First-principles data

DFT-PBEsol predicts that Mg3Sr3As4P2 (P-62m, hexagonal) has a volume of the conventional unit cell (12 atoms) of 292.3 Å³ and a volume per atom of 24.35 Å³.
DFT-PBE gives rock-salt ScSb (Fm-3m) a volume of the conventional unit cell of 204.4 Å³ and a number of formula units Z of 4.
DFT-PBE gives Sr2InTaO6 (P4/mmm, tetragonal) a volume of the conventional unit cell (10 atoms) of 141.7 Å³.
hybrid DFT (HSE06) predicts that W2RuNi (P4/mmm, tetragonal) has a volume of the conventional unit cell of 55.01 Å³ and a number of atoms in the cell of 4.
DFT-PBE gives TmDy2Ni4Si4 (Immm, orthorhombic) a volume of the conventional unit cell of 348.9 Å³ and a number of formula units Z of 2.
DFT-PBE gives Al3Sc4N7 (C2/m, monoclinic) a volume of the conventional unit cell of 287.7 Å³, a number of atoms in the cell of 28 and a volume per atom of 10.27 Å³.
DFT-PBEsol gives VNbO4 (Pbcn, orthorhombic) a volume of the conventional unit cell (Z = 4) of 253.6 Å³.
DFT-PBE predicts that Ta3W2Pt5 (P4/mmm) has a volume of the conventional unit cell of 159.9 Å³, a number of atoms in the cell of 10 and a volume per atom of 15.99 Å³.
MACE-MPA-0 (machine-learned potential) predicts that Ta3V3Rh2 (R32, rhombohedral) has a volume of the conventional unit cell (hexagonal axes, Z = 3) of 370.2 Å³ and a volume per atom of 15.43 Å³.
rigid-ion Morse (force field) predicts that GeSiO4 (Ima2, orthorhombic) has a volume of the conventional unit cell of 507.7 Å³, a number of formula units Z of 4 and a volume per atom of 21.15 Å³.
DFT (r2SCAN) gives Hf2Pd9Bi (P4/mmm) a volume of the conventional unit cell of 195.4 Å³ and a number of formula units Z of 1.
hybrid DFT (HSE06) predicts that Ti4TaCo3 (P4/mmm, tetragonal) has a volume of the conventional unit cell of 111.6 Å³ and a number of atoms in the cell of 8.